Computed values

[r2SCAN] Ag₃RhSr₄ in Pmm2: interband ε2 (0.5 eV) = 45, interband ε2 (0.75 eV) = 29, interband ε2 (1 eV) = 21, interband ε2 (1.25 eV) = 18, interband ε2 (1.5 eV) = 16, interband ε2 (2 eV) = 14
[r2SCAN] GeNbS2 in P63/mmc: interband ε2 (0.5 eV) = 51, interband ε2 (0.75 eV) = 11, interband ε2 (1 eV) = 10, interband ε2 (1.25 eV) = 9.2, interband ε2 (1.5 eV) = 6.6, interband ε2 (2 eV) = 13
[r2SCAN] AlZn₂Co₅B₂ in P4/mbm: interband ε2 (0.5 eV) = 60, interband ε2 (0.75 eV) = 33, interband ε2 (1 eV) = 24, interband ε2 (1.25 eV) = 22, interband ε2 (1.5 eV) = 23, interband ε2 (2 eV) = 16
[r2SCAN] IrCo₄Ta in F4̄3m: interband ε2 (3 eV) = 22, interband ε2 (5 eV) = 10